Crystal, Symmetry, Method, Calculated VBM–CBM gap [eV]
Sr2Ni3ZnAs4, P-4m2, HSE, 0.00